Simulation summary

## Os2ScBC2 (20-23) surface [P63/mmc]
r²SCAN results
surface energy: 2.18 J/m2